Calculated properties

Q: What does LDA give for Co2Al3 (I4/mmm)?
A: The density of states N(E) averaged over approximately EF ± 0.2 eV is 0.465 states/eV per atom, the near-EF spin polarization is -0.98 % and the largest atomic spin magnetic moment is 0.515 μB.

Task: estimate the HSE06 result for NiCo6Al (P4/mmm).
Answer: density of states N(E) averaged over approximately EF ± 0.2 eV 0.239 states/eV per atom, near-EF spin polarization 3.40 % and largest atomic spin magnetic moment 2.094 μB

Q: What does r2SCAN+rVV10 give for Ti2PtS2Se4 (P3m1)?
A: The density of states N(E) averaged over approximately EF ± 0.2 eV is 0.188 states/eV per atom, the Hill shear modulus is 26.48 GPa, the Young's modulus E in the Hill approximation is 64.96 GPa, the elastic stiffness coefficient c11 is 139.5 GPa, the elastic stiffness coefficient c12 is 37.01 GPa and the elastic stiffness coefficient c13 is 15.84 GPa.

Task: estimate the r2SCAN result for a (0001) film of Pt2In3 (about 11 Å thick).
Answer: density of states N(E) averaged over approximately EF ± 0.2 eV 0.306 states/eV per atom